When Ca2PdH4 (I4/mmm) is calculated with HSEsol, the magnetization M is 0.00 Bohr magnetons per atom.